Simulation summary

Calculations on the La-Au compound La$_{2}$Au (space group P$\bar{3}$m1) with DFT (PBEsol) (remark: doubtful) yield an average electron speed at the Fermi level of 3.489 10⁵ m/s.

With DFT-LDA, we obtain for hcp Pt (space group P63/mmc) an average electron speed at the Fermi level of 3.512 10⁵ m/s.